First-principles data

With r²SCAN, we obtain for the strontium 3d core state in SnSr2Se3F2 (space group Pnma, orthorhombic) (reference: strontium, in space group 225) a binding energy from the valence band top of 132.73 eV, a binding energy shift of -1.47 eV, an initial state part of the shift of -3.06 eV and a screening part of the shift of 1.58 eV.